Computed values

At the r²SCAN+U+rVV10 level, Bi<sub>3</sub>Mn<sub>4</sub>O<sub>12</sub>(NO<sub>3</sub>) (space group P312) shows an E above hull of 0.0 meV atom⁻¹, a mass density of 6.58 g/cm³ and a ΔH<sub>f</sub> (incl. SOC) of -1.472 eV/atom. At the r2SCAN level, Na<sub>6</sub>RaO<sub>4</sub> (space group P4<sub>2</sub>/nmc) shows an E above hull of 44 meV atom⁻¹, a crystal binding energy relative to isolated atoms of 3.28 eV/atom, a mass density of 3.82 g/cm³ and a ΔH<sub>f</sub> (incl. SOC) of -1.527 eV/atom. According to r²SCAN+rVV10, Ba<sub>4</sub>MgRh<sub>2</sub>Cu (space group P-6m2) has an E above hull of 66 meV atom⁻¹, a crystal binding energy relative to isolated atoms of 3.47 eV/atom and a mass density of 4.76 g/cm³. According to r2SCAN, RbZnP<sub>3</sub>O<sub>9</sub> (space group R32) has an E above hull of 8 meV atom⁻¹, a crystal binding energy relative to isolated atoms of 5.02 eV/atom and a mass density of 2.88 g/cm³.